Calculated properties

r2SCAN gives TiZrCa2O6 (space group P2_1/c) an isochoric molar heat capacity at 50 K of 22 J/(mol K), an isochoric molar heat capacity at 100 K of 78 J/(mol K), an isochoric molar heat capacity at 200 K of 159 J/(mol K), an isochoric molar heat capacity at 298 K of 197 J/(mol K), an isochoric molar heat capacity at 600 K of 234 J/(mol K) and an isochoric molar heat capacity at 1000 K of 244 J/(mol K).

r2SCAN+rVV10 gives Ba5Se4S (space group Immm) an isochoric molar heat capacity at 50 K of 128 J/(mol K), an isochoric molar heat capacity at 100 K of 205 J/(mol K), an isochoric molar heat capacity at 200 K of 237 J/(mol K), an isochoric molar heat capacity at 298 K of 244 J/(mol K), an isochoric molar heat capacity at 600 K of 248 J/(mol K) and an isochoric molar heat capacity at 1000 K of 249 J/(mol K).

r2SCAN predicts that half-Heusler HfCoSb (space group F-43m) has an isochoric molar heat capacity at 50 K of 18.0 J/(mol K), an isochoric molar heat capacity at 100 K of 45.6 J/(mol K), an isochoric molar heat capacity at 200 K of 65.1 J/(mol K), an isochoric molar heat capacity at 298 K of 70.2 J/(mol K), an isochoric molar heat capacity at 600 K of 73.5 J/(mol K) and an isochoric molar heat capacity at 1000 K of 74.4 J/(mol K).

r2SCAN+rVV10 gives PS2 (space group C2) an isochoric molar heat capacity at 50 K of 16.5 J/(mol K), an isochoric molar heat capacity at 100 K of 33.3 J/(mol K), an isochoric molar heat capacity at 200 K of 54.6 J/(mol K), an isochoric molar heat capacity at 298 K of 63.9 J/(mol K), an isochoric molar heat capacity at 600 K of 71.7 J/(mol K) and an isochoric molar heat capacity at 1000 K of 73.8 J/(mol K).

r2SCAN gives PrBS3 (space group Pna21) an isochoric molar heat capacity at 50 K of 26.5 J/(mol K), an isochoric molar heat capacity at 100 K of 58.5 J/(mol K), an isochoric molar heat capacity at 200 K of 88.5 J/(mol K), an isochoric molar heat capacity at 298 K of 102.0 J/(mol K), an isochoric molar heat capacity at 600 K of 117.0 J/(mol K) and an isochoric molar heat capacity at 1000 K of 121.5 J/(mol K).

r2SCAN gives La2P3N7 (space group C2/c) an isochoric molar heat capacity at 50 K of 23 J/(mol K), an isochoric molar heat capacity at 100 K of 66 J/(mol K), an isochoric molar heat capacity at 200 K of 136 J/(mol K), an isochoric molar heat capacity at 298 K of 185 J/(mol K), an isochoric molar heat capacity at 600 K of 256 J/(mol K) and an isochoric molar heat capacity at 1000 K of 282 J/(mol K).

r2SCAN predicts that Ag4P2S7 (space group C2/c) has an isochoric molar heat capacity at 50 K of 110 J/(mol K), an isochoric molar heat capacity at 100 K of 185 J/(mol K), an isochoric molar heat capacity at 200 K of 257 J/(mol K), an isochoric molar heat capacity at 298 K of 287 J/(mol K), an isochoric molar heat capacity at 600 K of 313 J/(mol K) and an isochoric molar heat capacity at 1000 K of 320 J/(mol K).

r2SCAN+U predicts that Cu2NiO2 (space group C2/c) has an isochoric molar heat capacity at 50 K of 29.0 J/(mol K), an isochoric molar heat capacity at 100 K of 55.5 J/(mol K), an isochoric molar heat capacity at 200 K of 85.0 J/(mol K), an isochoric molar heat capacity at 298 K of 101.0 J/(mol K), an isochoric molar heat capacity at 600 K of 117.5 J/(mol K) and an isochoric molar heat capacity at 1000 K of 122.0 J/(mol K).